{"formula": "CdGaON", "sg": "Pca21", "xc": "HSE06", "M_tot [μB per formula unit]": 0.00}